Simulation summary

[HSE06] SnAgTeSe [#166]: theoretical band gap with spin-orbit coupling = 0.00 eV
[HSE06] TiH₂Br₃ [#194]: theoretical band gap = 2.4 eV
[PET-OMat-S (machine-learned potential)] AlB3N4 [R3m]: energy of formation = -1.0 eV/atom
[r2SCAN+rVV10] VAgBaTe₃ [#11]: sizes of spin moments (with spin-orbit coupling, V) = 2.21 μB, net spin moment (with spin-orbit coupling) = 2.09 μB per formula unit